DFT results

We ran r²SCAN on Sc6Ni7Al16 in Fm-3m (remark: the magnetic order is undecided) and found that its magnetic moment is 0.00 μB/formula unit.